First-principles data

With full matrix elements in PBEsol, on HSE06's bands, we obtain for Ge1 Mg1 O4 Zn1 (Imma) (carriers: electrons) an electron mobility μe (full matrix elements) of 220 cm²/Vs.
Calculations on Mg2GaSbN4 (Pc) (carriers: electrons) with full matrix elements in PBEsol, on HSE06's bands yield an electron mobility μe (full matrix elements) of 800 cm²/Vs.